Simulation summary

* CuCdCr₄S₈ (space group F-43m): r²SCAN magnetisation μ0M 0.50 T, spin polarization ratio at the Fermi level 95 %
* Sc6PdSb2 (space group P-62m): r²SCAN magnetisation μ0M 0.26 T, spin polarization ratio at the Fermi level 30 %
* ScCoP (space group Pnma): r²SCAN magnetisation μ0M 0.25 T, spin polarization ratio at the Fermi level -13 %
* Fe₄Pd₅ (space group P6₃/mcm): r²SCAN magnetisation μ0M 1.32 T, spin polarization ratio at the Fermi level -62 %
* K₂Ni(NO₃)₄ (space group Cc): r2SCAN+U magnetisation μ0M 0.088 T
* Sr₃MgZn₃ (space group Cmcm): r²SCAN magnetisation μ0M 0.019 T, spin polarization ratio at the Fermi level 0.0 %
* LiCoRuF₆ (space group P-31c): r2SCAN+U magnetisation μ0M 0.48 T
* Co₈Sn (space group I4/mmm): r²SCAN magnetisation μ0M 1.55 T, spin polarization ratio at the Fermi level -50 %
* La₈SnBi₅ (space group I-4): r2SCAN+rVV10 magnetisation μ0M 0.11 T, spin polarization ratio at the Fermi level 41 %
* Ce2SCl4 (space group C2/c): r2SCAN+U magnetisation μ0M 0.13 T
* LaNi3P2 (space group C2/m): r²SCAN magnetisation μ0M 0.030 T, spin polarization ratio at the Fermi level -5 %
* Rb2HgPuO6 (space group C2/m): r²SCAN magnetisation μ0M 0.13 T, spin polarization ratio at the Fermi level -100 %
* Ag₃Sb₄F₂₄ (space group I-43d): r²SCAN magnetisation μ0M 0.025 T, spin polarization ratio at the Fermi level -100 %
* TlCu₄F₇ (space group Immm): r2SCAN+U magnetisation μ0M 0.15 T, spin polarization ratio at the Fermi level -100 %
* Ni21B6Sb2 (space group Fm-3m): r²SCAN magnetisation μ0M 0.059 T, spin polarization ratio at the Fermi level -24 %
* CsAgPu₂S₄ (space group Cmcm): r2SCAN+rVV10 magnetisation μ0M 0.55 T